At the DFT (r2SCAN) level, ThFe2 in Fd-3m shows a unit cell volume (Z = 8) of 417.4 Å³ and a volume per atom of 17.39 Å³. At the DFT (r2SCAN) level, Nb2V4Mo3 in C2/m shows a unit cell volume of 272.2 Å³ and a number of atoms in the cell of 18. According to PET-OMat-S (machine-learned potential), A7 Sb has a unit cell volume (hexagonal axes) of 192.2 Å³ and a number of atoms in the cell of 6. At the r²SCAN+rVV10 level, trigonal In4Sn in P3m1 shows a unit cell volume of 129.6 Å³ and a number of formula units Z of 1. According to MACE-MPA-0 (machine-learned potential), orthorhombic Ca3Hg in Cmcm has a unit cell volume of 557.9 Å³ and a number of atoms in the cell of 16. At the DFT (PBEsol) level, Ti4NbN5 in Immm shows a unit cell volume (20 atoms) of 191.2 Å³. At the PET-OMat-S (machine-learned potential) level, Tl2VCl5Br in I4mm shows a unit cell volume (18 atoms) of 510.0 Å³. According to r²SCAN+rVV10, RbLa4InTe4 in P-3m1 has a unit cell volume (Z = 2) of 737.2 Å³. According to DFT (PBEsol), orthorhombic LaCuO3 in Ama2 has a unit cell volume (20 atoms) of 272.5 Å³. At the optPBE-vdW level, monoclinic MgHgZn3S3Te2 in Cm shows a unit cell volume of 516.4 Å³ and a number of formula units Z of 2. According to r²SCAN-L, hexagonal HfTiCSb in P-6m2 has a unit cell volume of 129.5 Å³ and a number of formula units Z of 2. At the PET-OMat-S (machine-learned potential) level, orthorhombic Ta5Ge in Cmmm shows a unit cell volume of 213.0 Å³ and a number of atoms in the cell of 12. At the DFT (r2SCAN) level, hexagonal YH3 in P-3c1 shows a unit cell volume (Z = 6) of 229.4 Å³ and a volume per atom of 9.560 Å³. At the DFT (r2SCAN) level, rhombohedral SrSb in R-3m shows a unit cell volume (hexagonal axes, Z = 9) of 671.4 Å³. According to r²SCAN+rVV10, YAg3Te3 in R-3 has a unit cell volume (hexagonal axes, 42 atoms) of 1137 Å³. At the PET-MAD-S 1.6 (machine-learned potential) level, Sb2GeTe4 in I-4m2 shows a unit cell volume (14 atoms) of 445.2 Å³.